Simulation summary

PBE gives delafossite AgAlO₂ (space group R3̄m) a cell volume (hexagonal axes, 12 atoms) of 136.6 Å³.
r²SCAN predicts that Li7In2 (space group P-3m1) has a cell volume (Z = 1) of 165.8 Å³.
PET-MAD-S 1.6 (machine-learned potential) predicts that RbLiZrF6 (space group P312) has a cell volume (9 atoms) of 153.9 Å³.
r²SCAN gives SrZrO3 (space group Pnma) a cell volume (20 atoms) of 277.7 Å³.
PBE gives Hf1 O6 Sn2 Zr1 (space group P4/mmm) a cell volume of 143.5 Å³, a number of formula units Z of 1 and a volume per atom of 14.35 Å³.
PET-OMat-S (machine-learned potential) gives Ce2 O6 Ti1 (space group P3̄m1) a cell volume of 109.7 Å³ and a number of formula units Z of 1.
r²SCAN gives Sc1 Se4 Tl2 Y1 (space group P2/m) a cell volume of 221.6 Å³ and a number of atoms in the cell of 8.
r²SCAN gives PtTe2 (space group Pnnm) a cell volume (Z = 2) of 156.2 Å³.